{"compound": "Rb2AmP4O12", "space_group": "I-4", "method": "r2SCAN", "opposite-spin valence band edge below the VBM [eV]": 5.66, "width of the fully spin-polarized energy window above the CBM [eV]": 0.11}
{"compound": "Cs2RbTiF6", "space_group": "P-1", "method": "r2SCAN+U", "opposite-spin valence band edge below the VBM [eV]": 4.58, "width of the fully spin-polarized energy window above the CBM [eV]": 0.64}
{"compound": "ReH6Cl12", "space_group": "P-1", "method": "r2SCAN+rVV10", "opposite-spin valence band edge below the VBM [eV]": 1.07, "width of the fully spin-polarized energy window above the CBM [eV]": 0.36}
{"compound": "Cs3AgF5", "space_group": "P4/mbm", "method": "r2SCAN", "opposite-spin valence band edge below the VBM [eV]": 0.35, "width of the fully spin-polarized energy window above the CBM [eV]": 2.90}
{"compound": "Tl3UCl6", "space_group": "P21/c", "method": "r2SCAN+U", "opposite-spin valence band edge below the VBM [eV]": 2.61, "width of the fully spin-polarized energy window above the CBM [eV]": 0.08}
{"compound": "Rb2NaVF6", "space_group": "R-3m", "method": "r2SCAN+U", "opposite-spin valence band edge below the VBM [eV]": 3.43, "width of the fully spin-polarized energy window above the CBM [eV]": 1.24}
{"compound": "Ba2Bi2CuMgF14", "space_group": "C2/c", "method": "r2SCAN+U", "opposite-spin valence band edge below the VBM [eV]": 0.03, "width of the fully spin-polarized energy window above the CBM [eV]": 2.42}
{"compound": "CoMo2Sb2O10", "space_group": "C2/c", "method": "r2SCAN+U", "opposite-spin valence band edge below the VBM [eV]": 0.05, "width of the fully spin-polarized energy window above the CBM [eV]": 0.18}
{"compound": "RbHgPuTe3", "space_group": "P21/m", "method": "r2SCAN+rVV10", "opposite-spin valence band edge below the VBM [eV]": 0.67, "width of the fully spin-polarized energy window above the CBM [eV]": 0.12}
{"compound": "Mn(PO4)(OH)", "space_group": "P-1", "method": "r2SCAN+U", "opposite-spin valence band edge below the VBM [eV]": 0.06, "width of the fully spin-polarized energy window above the CBM [eV]": 1.11}
{"compound": "Fr4NpO5", "space_group": "I4", "method": "r2SCAN+U", "opposite-spin valence band edge below the VBM [eV]": 0.06, "width of the fully spin-polarized energy window above the CBM [eV]": 0.75}